DFT results

According to PBEsol+DMFT, RhCu2Ga (P4/mmm) (+2% uniaxial strain along [110]) has a highest long-lived on-site d-electron moment in the paramagnetic (PM) phase of 0.054 μB, a largest equal-time local magnetic moment of any d shell of 1.123 μB and an effective mass enhancement of 1.056.

At the PBEsol+DMFT level, silver on the iridium site in A15 Nb3Ir (on 1 of 8 sublattice sites) shows a highest long-lived on-site d-electron moment in the paramagnetic (PM) phase of 0.090 μB and a largest equal-time local magnetic moment of any d shell of 1.731 μB.

At the PBEsol+DMFT level, the (001) surface of CrRu2 intermetallic (C2/m) (film 12.0 angstroms in thickness) shows a highest long-lived on-site d-electron moment in the paramagnetic (PM) phase of 1.938 μB, a largest equal-time local magnetic moment of any d shell of 2.811 μB and an effective mass enhancement of 2.141.

According to PBEsol+DMFT, Mg4PtRh intermetallic (Cmmm) has a highest long-lived on-site d-electron moment in the paramagnetic (PM) phase of 0.042 μB, a largest equal-time local magnetic moment of any d shell of 0.943 μB and an effective mass enhancement of 1.038.